Simulation summary

Calculations on the copper cadmium indium sulfide CuCd2InS4 (space group Cm, #8) with LDA yield a unit-cell volume of 353.1 Å³ and a number of formula units Z of 2. Calculations on BaGaAl (space group P-6m2) with MACE-MPA-0 (machine-learned potential) yield a unit-cell volume (3 atoms) of 88.85 Å³.